Computed values

formula  space group  theory  result
Rb3PuO4(OH)2·H2O  P21/c  r2SCAN shifted to the HSE06 gap  long-wavelength index of refraction 1.74; high-frequency relative permittivity 3.04; optical constant n at 589 nm 1.78; Δn(λ → ∞) 0.124; optical birefringence at 589 nm 0.134; Abbe value 26
Al2GaNi2  P-3m1  r²SCAN  shear modulus 93.6 GPa; tensile modulus 232 GPa; transverse contraction ratio 0.24; theoretical density 5.91 g/cm³; K 147 GPa; universal anisotropy index (5G_V/G_R + K_V/K_R − 6) 0.12